When LaSrLiAs2 [P63mc] is calculated with r2SCAN+rVV10 (remark: the crystal is unstable), the reaction energy for release of solid As is 3.49 eV per As atom.